Nb4ZnC2 [Cmcm, no. 63] by DFT (r2SCAN) => electron occupation of the 4d subshell per niobium atom 4.2, mean energy of the filled niobium 4d states measured from the Fermi level -2.94 eV, electron occupation of the 3d subshell per zinc atom 9.9, mean energy of the filled zinc 3d states measured from the Fermi level -7.50 eV, electron occupation of the 2p subshell per carbon atom 3.2, mean energy of the filled carbon 2p states measured from the Fermi level -4.34 eV
Rh2Ga3 [P-3m1, no. 164] by DFT (r2SCAN) => electron occupation of the 4d subshell per rhodium atom 8.4, mean energy of the filled rhodium 4d states measured from the Fermi level -2.73 eV, electron occupation of the 4s subshell per gallium atom 1.0, mean energy of the filled gallium 4s states measured from the Fermi level -7.15 eV, electron occupation of the 4p subshell per gallium atom 2.0, mean energy of the filled gallium 4p states measured from the Fermi level -3.83 eV
C9H16O4 [P-1, no. 2] by r2SCAN+rVV10 => electron occupation of the 2p subshell per carbon atom 2.8, VBM-referenced center of mass of the occupied C 2p partial DOS -4.31 eV, electron occupation of the 1s subshell per hydrogen atom 0.7, VBM-referenced center of mass of the occupied H 1s partial DOS -4.72 eV, electron occupation of the 2p subshell per oxygen atom 4.7, VBM-referenced center of mass of the occupied O 2p partial DOS -3.62 eV
YIrAl2 [Cmcm, no. 63] by DFT (r2SCAN) => electron occupation of the 4d subshell per yttrium atom 2.0, mean energy of the filled yttrium 4d states measured from the Fermi level -2.53 eV, electron occupation of the 5d subshell per iridium atom 8.2, mean energy of the filled iridium 5d states measured from the Fermi level -3.00 eV, electron occupation of the 3p subshell per aluminum atom 2.2, mean energy of the filled aluminum 3p states measured from the Fermi level -3.09 eV
K3AgU2S6 [C2/m] by r2SCAN+rVV10 => electron occupation of the 3p subshell per potassium atom 6.0, mean energy of the filled potassium 3p states measured from the Fermi level -14.48 eV, electron occupation of the 4d subshell per silver atom 9.9, mean energy of the filled silver 4d states measured from the Fermi level -3.78 eV, electron occupation of the 6d subshell per uranium atom 2.4, electron occupation of the 5f subshell per uranium atom 2.9
Sr2IrIn6 [P-3m1, no. 164] by DFT (r2SCAN) => electron occupation of the 5d subshell per iridium atom 8.2, mean energy of the filled iridium 5d states measured from the Fermi level -2.35 eV, electron occupation of the 5s subshell per indium atom 1.2, mean energy of the filled indium 5s states measured from the Fermi level -5.51 eV, electron occupation of the 5p subshell per indium atom 2.2, mean energy of the filled indium 5p states measured from the Fermi level -2.79 eV
CaZrSb [P4/nmm] by r2SCAN+rVV10 => electron occupation of the 4d subshell per zirconium atom 3.3, mean energy of the filled zirconium 4d states measured from the Fermi level -1.31 eV, electron occupation of the 5s subshell per antimony atom 1.6, mean energy of the filled antimony 5s states measured from the Fermi level -9.74 eV, electron occupation of the 5p subshell per antimony atom 4.4, mean energy of the filled antimony 5p states measured from the Fermi level -2.97 eV
La4RhPtAu2 [P2/m, no. 10] by DFT (r2SCAN) => electron occupation of the 5d subshell per platinum atom 8.9, mean energy of the filled platinum 5d states measured from the Fermi level -3.71 eV, electron occupation of the 5d subshell per gold atom 9.6, mean energy of the filled gold 5d states measured from the Fermi level -5.08 eV
Y2Ta4Al3N3 [C2/c, no. 15] by DFT (r2SCAN) => electron occupation of the 4d subshell per yttrium atom 2.1, mean energy of the filled yttrium 4d states measured from the Fermi level -2.75 eV, electron occupation of the 5d subshell per tantalum atom 3.7, mean energy of the filled tantalum 5d states measured from the Fermi level -3.23 eV, electron occupation of the 3p subshell per aluminum atom 2.4, mean energy of the filled aluminum 3p states measured from the Fermi level -3.26 eV
Y2Zr3Si4 [P21/c] by DFT (r2SCAN) => electron occupation of the 4d subshell per yttrium atom 2.2, mean energy of the filled yttrium 4d states measured from the Fermi level -2.06 eV, electron occupation of the 4d subshell per zirconium atom 3.1, mean energy of the filled zirconium 4d states measured from the Fermi level -1.76 eV, electron occupation of the 3p subshell per silicon atom 3.0, mean energy of the filled silicon 3p states measured from the Fermi level -2.61 eV
Ca2AsPO7 [Cm] by DFT (r2SCAN) => electron occupation of the 2p subshell per oxygen atom 5.1, VBM-referenced center of mass of the occupied O 2p partial DOS -2.32 eV
La3RuGe [Pm, no. 6] by DFT (r2SCAN) => electron occupation of the 5d subshell per lanthanum atom 2.1, mean energy of the filled lanthanum 5d states measured from the Fermi level -2.04 eV, electron occupation of the 4f subshell per lanthanum atom 0.2, mean energy of the filled lanthanum 4f states measured from the Fermi level -1.75 eV, electron occupation of the 4d subshell per ruthenium atom 7.3, mean energy of the filled ruthenium 4d states measured from the Fermi level -2.53 eV
ScNiSn2 [Cmcm, no. 63] by DFT (r2SCAN) => electron occupation of the 5p subshell per tin atom 3.0, mean energy of the filled tin 5p states measured from the Fermi level -3.66 eV
Cs3TiF8 [Cmcm, no. 63] by DFT (r2SCAN) => electron occupation of the 5p subshell per cesium atom 5.9, VBM-referenced center of mass of the occupied Cs 5p partial DOS -4.62 eV, electron occupation of the 3d subshell per titanium atom 1.7, VBM-referenced center of mass of the occupied Ti 3d partial DOS -2.74 eV, electron occupation of the 2p subshell per fluorine atom 5.6, VBM-referenced center of mass of the occupied F 2p partial DOS -1.51 eV
Cu2Al2Se3S [C2] by DFT (r2SCAN) => electron occupation of the 3d subshell per copper atom 9.8, VBM-referenced center of mass of the occupied Cu 3d partial DOS -1.60 eV, electron occupation of the 3p subshell per aluminum atom 1.6, electron occupation of the 4p subshell per selenium atom 4.7, VBM-referenced center of mass of the occupied Se 4p partial DOS -3.78 eV, electron occupation of the 3p subshell per sulfur atom 4.8
Y2RhIrSi2 [Pmc21] by DFT (r2SCAN) => electron occupation of the 3p subshell per silicon atom 2.9, mean energy of the filled silicon 3p states measured from the Fermi level -3.44 eV